Simulation summary

B2 Nb3 O12 Rb3 (space group P31m, no. 157) was studied in r2SCAN, where its electron density of states mass equals 0.85 m_e, its effective density of conduction states at 300 K equals 2e+19 per cm³, its distance to the next conduction band equals 0.28 eV, its hole mass equals 7.2 m_e, its hole density of states mass equals 13 m_e and its effective density of valence states at 300 K equals 1.2e+21 per cm³. Within r2SCAN, Bi1 O6 Y3 (space group Cmc2_1, no. 36) is found to have an electron density of states mass of 1.2 m_e, an effective density of conduction states at 300 K of 3.3e+19 per cm³, a distance to the next conduction band of 0.59 eV, a hole mass of 1.8 m_e, a hole density of states mass of 1.8 m_e and an effective density of valence states at 300 K of 6e+19 per cm³. Ba6 Ce1 O8 (space group Fm-3m, no. 225) was studied in r2SCAN, where its electron density of states mass equals 21 m_e, its effective density of conduction states at 300 K equals 2.4e+21 per cm³, its distance to the next conduction band equals 0.32 eV, its hole mass equals 1.3 m_e, its hole density of states mass equals 4.3 m_e and its effective density of valence states at 300 K equals 2.3e+20 per cm³. AlH5C6OCl2 (space group P-1) was studied in r2SCAN+rVV10, where its electron density of states mass equals 3.1 m_e, its effective density of conduction states at 300 K equals 1.4e+20 per cm³, its distance to the next conduction band equals 0.53 eV, its hole mass equals 2.4 m_e, its hole density of states mass equals 4.7 m_e and its effective density of valence states at 300 K equals 2.6e+20 per cm³. Ca5PuN4 (space group C2/m) was studied in r2SCAN, where its electron density of states mass equals 6.3 m_e, its effective density of conduction states at 300 K equals 4e+20 per cm³, its distance to the next conduction band of its spin equals 0.23 eV, its hole mass equals 1.6 m_e, its hole density of states mass equals 3.9 m_e and its effective density of valence states at 300 K equals 1.9e+20 per cm³. Within r2SCAN+U+rVV10, Cl6 Mg1 Mn1 Pb1 (space group P-31c, no. 163) is found to have an electron density of states mass of 2.1 m_e, an effective density of conduction states at 300 K of 7.6e+19 per cm³, a distance to the next conduction band of its spin of 0.08 eV, a hole mass of 2.5 m_e, a hole density of states mass of 3.2 m_e and an effective density of valence states at 300 K of 1.4e+20 per cm³. Cu2 Na1 Nb1 S4 (space group Ama2, no. 40) was studied in r2SCAN, where its electron density of states mass equals 3.4 m_e, its effective density of conduction states at 300 K equals 1.5e+20 per cm³, its distance to the next conduction band equals 0.00 eV, its hole mass equals 2.0 m_e, its hole density of states mass equals 3.4 m_e and its effective density of valence states at 300 K equals 1.5e+20 per cm³. Within r2SCAN, TlSrVO4 (space group P212121) is found to have an electron density of states mass of 4.7 m_e, an effective density of conduction states at 300 K of 2.5e+20 per cm³, a distance to the next conduction band of 0.00 eV, a hole mass of 1.8 m_e, a hole density of states mass of 3.6 m_e and an effective density of valence states at 300 K of 1.7e+20 per cm³. Within r2SCAN+rVV10, Na8 Sb4 Sn1 (space group Fd-3m, no. 227) is found to have an electron density of states mass of 0.21 m_e, an effective density of conduction states at 300 K of 2.3e+18 per cm³, a distance to the next conduction band of 0.42 eV, a hole mass of 1.6 m_e, a hole density of states mass of 6.8 m_e and an effective density of valence states at 300 K of 4.4e+20 per cm³. Co1 Li1 Sn1 Ti1 (space group F-43m, no. 216) was studied in r2SCAN, where its electron density of states mass equals 8.7 m_e, its effective density of conduction states at 300 K equals 6.5e+20 per cm³, its distance to the next conduction band equals 0.29 eV, its hole mass equals 1.4 m_e, its hole density of states mass equals 6.1 m_e and its effective density of valence states at 300 K equals 3.8e+20 per cm³. Within r2SCAN+U+rVV10, Cs1 I6 Mg1 V1 (space group C2, no. 5) is found to have an electron density of states mass of 2.9 m_e, an effective density of conduction states at 300 K of 1.3e+20 per cm³, a distance to the next conduction band of its spin of 1.04 eV, a distance to the conduction bottom of the other spin of 1.34 eV, a hole mass of 2.0 m_e and a hole density of states mass of 1.9 m_e. Within r2SCAN, Li2 S4 Si1 Sn1 (space group Cm, no. 8) is found to have an electron density of states mass of 2.7 m_e, an effective density of conduction states at 300 K of 1.1e+20 per cm³, a distance to the next conduction band of 0.37 eV, a hole mass of 0.56 m_e, a hole density of states mass of 2.5 m_e and an effective density of valence states at 300 K of 9.8e+19 per cm³. Within r2SCAN, La2AlCrS6 (space group P21/c) is found to have an electron density of states mass of 0.71 m_e, an effective density of conduction states at 300 K of 1.5e+19 per cm³, a distance to the next conduction band of its spin of 0.45 eV, a distance to the conduction bottom of the other spin of 0.70 eV, a hole mass of 1.8 m_e and a hole density of states mass of 1.9 m_e. strontium germanate (SrGeO3) (space group P2_12_12_1, no. 19) was studied in r2SCAN, where its electron density of states mass equals 0.42 m_e, its effective density of conduction states at 300 K equals 6.8e+18 per cm³, its distance to the next conduction band equals 1.06 eV, its hole mass equals 4.7 m_e, its hole density of states mass equals 9.6 m_e and its effective density of valence states at 300 K equals 7.5e+20 per cm³. Within r2SCAN, Ag2TaNbO6 (space group P21212) is found to have an electron density of states mass of 1.7 m_e, an effective density of conduction states at 300 K of 5.4e+19 per cm³, a distance to the next conduction band of 0.00 eV, a hole mass of 6.9 m_e, a hole density of states mass of 9.3 m_e and an effective density of valence states at 300 K of 7.1e+20 per cm³. Within r2SCAN+rVV10, Br4 Cl2 Pa1 Tl2 (space group C2/m, no. 12) is found to have an electron density of states mass of 4.3 m_e, an effective density of conduction states at 300 K of 2.3e+20 per cm³, a distance to the next conduction band of its spin of 0.01 eV, a distance to the conduction bottom of the other spin of 0.20 eV, a hole density of states mass of 11 m_e and an effective density of valence states at 300 K of 9.3e+20 per cm³.